| formula | space group | system | theory | remark | result |
|---|---|---|---|---|---|
| CsAuI<sub>2</sub>Br<sub>2</sub> | P2<sub>1</sub>/c, #14 | - | r2SCAN+rVV10 shifted to the HSE06 gap | - | static refractive index n(0) 2.46; ε<sub>∞</sub> 6.05; index of refraction n for 589 nm light 2.56; long-wavelength birefringence 0.275; Δn(589 nm) 1.479; lowest photon energy with direct absorption coefficient α<sub>dir</sub> ≥ 1 μm⁻¹ 1.75 eV |
| MgSn(CO<sub>3</sub>)<sub>2</sub> | R-3, #148 | - | r2SCAN + spin-orbit coupling | - | r2SCAN+SOC band gap 4.04 eV |
| Ba<sub>2</sub>MnO<sub>3</sub>(11-1) | C2/c, #15 | - | r2SCAN+U | - | surface energy 0.75 J/m^2 |
| carbon | Fd-3m, #227 | S at a substitutional site neighboring Ge at a substitutional site (S<sub>C</sub>–Ge<sub>C</sub>) | HSE | - | E<sub>b</sub> (Fermi energy at the valence band edge, > 0 is attractive) -0.75 eV; E<sub>b</sub> (Fermi energy at mid-gap, > 0 is attractive) -0.59 eV; E<sub>b</sub> (Fermi energy at the conduction band edge, > 0 is attractive) 0.00 eV; E<sub>b</sub> (neutral pair from neutral constituents, > 0 is attractive) -0.21 eV |
| TiCoNi<sub>2</sub> | I4/mmm, #139 | - | r²SCAN | - | magnetic moment per atom 0.39 Bohr magnetons per atom |
| TaRuP | Pnma, #62 | - | PET-MAD-S 1.6 (machine-learned potential) | - | volume per atom 13.9 Å^3/atom |
| ZrTi<sub>2</sub>Pd<sub>9</sub> | P4/mmm, #123 | - | r²SCAN | - | unscreened Drude plasma frequency ħω_p 2.18 eV; minimum principal-axis bare plasma energy ħω_p,min 1.76 eV; lowest plasmon energy 9.21 eV; solar absorptivity of the opaque material 40 %; VLT (10 nm film) 9 %; hyperbolic bandwidth 0.00 eV |
| ScSeS(100) | P2<sub>1</sub>, #4 | d<sub>slab</sub> = 7.4 Å | HSE | doubtful: the cells may differ in a second way, such as a distortion that only some of them made, so their differences needn't come from the stated change | conduction band minimum below the vacuum level 3.30 eV |
| strontium stannate | C2/m, #12 | - | r2SCAN shifted to the HSE06 gap | - | lowest photon energy with direct absorption coefficient α<sub>dir</sub> ≥ 1 μm⁻¹ 4.30 eV; calculated excess of the optical onset over the energy gap 0.41 eV; lowest photon energy with direct absorption coefficient α<sub>dir</sub> ≥ 10 μm⁻¹ 5.04 eV; 589 nm absorption coefficient due to k-conserving transitions 0.00 per μm; theoretical maximum power conversion efficiency of a 0.5 μm thick solar cell from direct absorption 0.0 % |
| HfZrS<sub>3</sub>Te | P2/m, #10 | substitutional Nb on the Hf site (Nb<sub>Hf</sub>) (4-fold site), 1 out of 4 | r2SCAN+D3(BJ) | - | substitution energy 2.02 eV |
| LiAlTeSe | Pna2<sub>1</sub>, #33 | - | HSE06+D3 | - | volume per atom 24.9 Å^3/atom |
| Mg6PdTe35O78 | P1 | - | HSE | - | calculated electronic band gap E<sub>g</sub> with SOC included 1.92 eV |
| AgCd<sub>2</sub>GaS<sub>4</sub>(001) | I-42m, #121 | a half layer of Cd termination above 2 S, from the bulk band edges | r²SCAN | - | conduction band minimum below the vacuum level 4.15 eV |
| monoclinic silver antimony sulfide | C2/c, #15 | - | r²SCAN | - | d<sub>NN</sub>(Ag–S) 2.39 Å; d<sub>NN</sub>(Sb–S) 2.45 Å |
| RuIrCo<sub>3</sub>(010) | Imm2, #44 | d<sub>slab</sub> = 3.5 Å | GGA-PBEsol | - | nearest-neighbor distance averaged over all atoms 2.399 Å; film thickness measured between the outermost atomic centers 1.669 Å; smallest interatomic separation 2.366 Å |
| C<sub>9</sub>H<sub>13</sub>ClCuN<sub>2</sub>O<sub>3</sub> | P2<sub>1</sub>, #4 | - | HSE | - | calculated minimum direct band gap 3.87 eV |
| L10 NbIr(101) grown on TiO<sub>2</sub>(100) [P4<sub>2</sub>/mnm] | - | - | r2SCAN+rVV10 | this method failed a lab check: work of separation | W<sub>sep</sub> 2.55 J/m^2 |
| K<sub>2</sub>CeU<sub>2</sub>Se<sub>6</sub> | C2/m, #12 | - | r2SCAN+rVV10 | - | formation energy -1.74 eV atom⁻¹ |
| V<sub>2</sub>Co<sub>2</sub>Ir<sub>2</sub>ZnAl | P-4m2, #115 | - | r²SCAN | - | mean atoms-in-molecules (AIM) charge on V 1.22 e; mean atoms-in-molecules (AIM) charge on Co -0.23 e; mean atoms-in-molecules (AIM) charge on Ir -2.18 e; mean atoms-in-molecules (AIM) charge on Zn 0.28 e; mean atoms-in-molecules (AIM) charge on Al 2.10 e |
| Mg2ZnSb2 | P3m1 | - | r²SCAN | - | average Mg vibrational frequency ω<sub>av</sub> 186 cm⁻¹; average Zn vibrational frequency ω<sub>av</sub> 110 cm⁻¹; average Sb vibrational frequency ω<sub>av</sub> 97 cm⁻¹ |
| AlGeTe | R-3m, #166 | conduction electrons | r2SCAN + spin-orbit coupling | The undoped crystal's own electrons and holes change the coefficient by 10 μV/K or more up to 10¹⁸ per cm³ at 900 K, and the second set's often at heavier doping and lower temperature too. Those values hang on the gap, and on giving electrons and holes the same relaxation time. r2SCAN usually makes a gap too narrow. HSE06 gives these bands a gap of 1.19 eV | maximum S²σ/τ at 600 K 33 ×10¹⁰ W/(m K² s); maximum S²σ/τ at 900 K 67 ×10¹⁰ W/(m K² s) |
| V<sub>2</sub>Mn | I4/mmm, #139 | - | r²SCAN | - | ε<sub>1</sub> at 633 nm 7.8; imaginary dielectric function ε<sub>2</sub>(633 nm) 35 |
| IrPtCu<sub>2</sub>Al<sub>4</sub> | P3m1, #156 | - | GGA-PBEsol | without LO-TO splitting | ω<sub>max</sub>(Γ) 376 cm⁻¹ |
| V<sub>3</sub>Rh<sub>2</sub>Ir<sub>3</sub> | Immm, #71 | - | r²SCAN | - | d<sub>NN</sub>(V–Rh) 2.59 Å; d<sub>NN</sub>(V–Ir) 2.65 Å |
| Mg<sub>3</sub>Ti<sub>4</sub>(PO<sub>4</sub>)<sub>6</sub> | P-1, #2 | - | r2SCAN+U | - | m<sub>e</sub>* 19.00 m_e |
| Y<sub>3</sub>WB<sub>7</sub> | Cmcm, #63 | - | r²SCAN | - | N(E<sub>F</sub>) 0.12 per eV per atom |
| TlNpTaO<sub>6</sub> | Imma, #74 | - | r2SCAN+U | - | distance to the convex hull 58 meV atom⁻¹; mass density 7.72 g cm⁻³ |
| RhMoO<sub>4</sub> | I4<sub>1</sub>md, #109 | - | HSE | - | maximum magnitude of the atomic-sphere moment μ(Mo) 0.58 μ_B |
| Sr<sub>2</sub>CoTcO<sub>6</sub> | P-1, #2 | - | r2SCAN+U | - | effective mass m<sub>n</sub>* for electrons 2° away from the a axis 1.9 m_e; electron effective mass m<sub>e</sub>* (11° off the b-axis) 4.1 m_e; effective electron mass at 11° to the ab-plane normal 7.6 m_e |
| Li5BO4 | Pbca | (101) surface | r²SCAN | - | surface energy 0.82 J/m^2 |
| Rb<sub>2</sub>KOCl(110) | Cmcm, #63 | d<sub>slab</sub> = 3.9 Å | r²SCAN | - | calculated direct gap E<sub>g</sub>,dir 1.172 eV |
| Cd<sub>4</sub>SSe<sub>2</sub>Te | Pma2, #28 | - | r²SCAN | - | a-axis lattice constant 8.742 Å; lattice parameter b 8.742 Å; unit-cell parameter c 6.155 Å |